Computed values

| Crystal | Symmetry | Functional | Remark | Cell volume (6 atoms) [Å³] |
|---|---|---|---|---|
| TaCu5 | P4/mmm | PET-MAD-S 1.6 (machine-learned potential) | doubtful: it relaxed to a cell whose proportions differ from the given one's by over 8% | 75.62 |